DFT results

* Sr2ZrRuO6 (I4/m): DFT-PBEsol (remark: another spin order may be lower) magnetic moment 2.00 μB/formula unit
* Co4Mn2WMoP4 (Pm): DFT-PBE (remark: another spin order may be lower) magnetic moment 6.39 μB/formula unit
* K3CuF7 (P4/mbm): DFT-r2SCAN magnetic moment 0.09 μB/formula unit
* Zr5N4 (Cmmm): DFT-r2SCAN magnetic moment 0.00 μB/formula unit
* Ga2Te5 (I4/m): DFT-HSE06 magnetic moment 0.00 μB/formula unit
* K2UTe3 (C2/m): DFT-PBE magnetic moment 0.00 μB/formula unit
* Sn7TiO16 (Immm): DFT-r2SCAN magnetic moment 0.00 μB/formula unit
* Ga4Co3Mn (P4/mmm): DFT-r2SCAN magnetic moment 4.52 μB/formula unit
* MnGe (P4/mmm): DFT-r2SCAN magnetic moment 0.00 μB/formula unit
* Ni2ThSi2 (I4/mmm): DFT-r2SCAN magnetic moment 0.00 μB/formula unit
* In3Zr2Sc (Cmmm): DFT-r2SCAN magnetic moment 0.99 μB/formula unit
* CoMgLa3SrO8 (Cm): r2SCAN+U magnetic moment 2.00 μB/formula unit
* GaNiTlF6 (P312): DFT (LDA) (remark: another spin order may be lower) magnetic moment 2.00 μB/formula unit
* FeSe (P63/mmc): AM05+SOC (remark: other calculations of this phase find no net moment) magnetic moment 1.70 μB/formula unit
* CuSmO3 (Pm-3m): DFT-PBEsol (remark: another spin order may be lower) magnetic moment 4.90 μB/formula unit
* orthorhombic perovskite CaCsI3: r2SCAN+rVV10 magnetic moment 0.00 μB/formula unit